{"compound": "ordered Sn0.2Si0.4Ge0.4", "space_group": "Cm, no. 8", "method": "GGA-PBEsol", "cell volume V (20 atoms) [Å³]": 472.9}
{"compound": "In2Ga3Sb5", "space_group": "I-4m2, no. 119", "method": "BEEF-vdW", "cell volume V [Å³]": 666.1, "number of formula units Z": 2}
{"compound": "CdZn2SeTe2", "space_group": "P3m1, no. 156", "method": "Stillinger-Weber (force field)", "cell volume V [Å³]": 168.1, "number of formula units Z": 1}
{"compound": "trivanadium silicide (V3Si)", "space_group": "P4/mmm, no. 123", "method": "HSE", "cell volume V (Z = 1) [Å³]": 51.24, "volume per atom [Å³]": 12.81}
{"compound": "CaHfAg2Sn4", "space_group": "P4/mmm", "method": "GGA-PBEsol", "cell volume V (8 atoms) [Å³]": 175.5}
{"compound": "L10 CoPt", "space_group": "P4/mmm", "method": "EAM (force field)", "cell volume V [Å³]": 25.76, "number of atoms in the cell": 2, "volume per atom [Å³]": 12.88}
{"compound": "SrAgGa", "space_group": "C2/m, no. 12", "method": "r²SCAN", "cell volume V [Å³]": 296.9, "number of atoms in the cell": 12, "volume per atom [Å³]": 24.74}
{"compound": "Ga(OH)2F", "space_group": "P-1, no. 2", "method": "vdW-DF3-opt2", "cell volume V (24 atoms) [Å³]": 203.8, "volume per atom [Å³]": 8.490}
{"compound": "Mn2OSe", "space_group": "P-4m2, no. 115", "method": "GGA-PBEsol", "cell volume V [Å³]": 62.66, "number of atoms in the cell": 4}
{"compound": "KBaRuH6", "space_group": "I-4m2, no. 119", "method": "r²SCAN", "cell volume V (Z = 2) [Å³]": 264.1}
{"compound": "BaZrWO6", "space_group": "P312, no. 149", "method": "GGA-PBEsol", "cell volume V (9 atoms) [Å³]": 140.7}
{"compound": "Cs3Y(BO3)2", "space_group": "P-3m1, no. 164", "method": "r²SCAN", "cell volume V [Å³]": 211.6, "number of atoms in the cell": 12}
{"compound": "PtNi4", "space_group": "R-3m, no. 166", "method": "EAM (force field)", "cell volume V (hexagonal axes, 15 atoms) [Å³]": 174.4}
{"compound": "CaZn5P4", "space_group": "P-3m1, no. 164", "method": "r²SCAN", "cell volume V [Å³]": 178.0, "number of formula units Z": 1}
{"compound": "potassium hexafluoropalladate(IV) (K2PdF6)", "space_group": "Fm-3m, no. 225", "method": "GGA-PBEsol", "cell volume V (Z = 4) [Å³]": 560.1}
{"compound": "TaNbO5", "space_group": "I4mm", "method": "PW91", "cell volume V (14 atoms) [Å³]": 267.3}